Computed values

| Formula | Symmetry | Functional | Result |
|---|---|---|---|
| Mo4AlRuN2 | P-6m2 | r2SCAN | conventional cell volume 100.9 Å³; number of atoms in the cell 8 |
| YSbSe3 | R-3 | r²SCAN+rVV10 | conventional cell volume (hexagonal axes) 864.3 Å³; number of atoms in the cell 30 |
| SrLaCl3 | Cmmm | r2SCAN | unit cell volume 635.4 Å³; number of formula units Z 4; volume per atom 31.77 Å³ |
| Ca3Y7Ge6 | P312 | r2SCAN | cell volume 411.2 Å³; number of atoms in the cell 16 |
| Pt2GeSi2 | P21/m | PBEsol | unit cell volume (Z = 2) 169.0 Å³; volume per atom 16.90 Å³ |
| Na4TlI5 | Immm | r²SCAN+rVV10 | unit cell volume (Z = 2) 698.3 Å³ |
| LiAg3Mn2O6 | C2/m | r²SCAN+U | unit cell volume 272.9 Å³; number of formula units Z 2 |
| LaSc2NbS6 | R3 | r²SCAN+rVV10 | volume of the unit cell (hexagonal axes) 5182 Å³; number of atoms in the cell 240 |
| KCuH3 | I4/mmm | WC | volume of the conventional unit cell (Z = 4) 221.2 Å³ |
| TaRh2 | P-1 | HSE06 | volume of the unit cell (Z = 2) 89.18 Å³; volume per atom 14.86 Å³ |
| MnPO4 | Pnma | PBE+U | volume of the conventional unit cell (Z = 4) 276.2 Å³ |
| CoNi3Pt4 | I4/mmm | r2SCAN | unit cell volume 211.4 Å³; number of atoms in the cell 16; volume per atom 13.21 Å³ |
| LiAlSi3C4 | P63mc | r2SCAN | volume of the conventional unit cell 181.4 Å³; number of atoms in the cell 18 |
| CsNiHfS3 | P-1 | r2SCAN | unit-cell volume 292.6 Å³; number of atoms in the cell 12; volume per atom 24.38 Å³ |
| Sc8PtCu2 | C2/m | r2SCAN | unit cell volume 450.3 Å³; number of formula units Z 2; volume per atom 20.47 Å³ |
| LaMg6Ge2 | C2/m | r2SCAN | unit cell volume 422.6 Å³; number of formula units Z 2; volume per atom 23.48 Å³ |